First-principles data

Crystal  Space group  Functional  E$_{g}$ (HSE06+SOC) [eV]  HSE06 spin splitting at the valence band maximum [meV]  CBM spin splitting (HSE06) [meV]  CBM k-linear spin-splitting strength (HSE06+SOC) [eV Å]  Rashba contribution to the spin texture at the conduction band edge (HSE06) [%]  Uniaxial spin fraction at the CB edge (HSE06) [%]
(NH$_{4}$)$_{3}$Pb$_{3}$BiTe$_{4}$F$_{4}$  R3m  HSE06 with spin-orbit coupling  0.20  129  522  3.96  100  50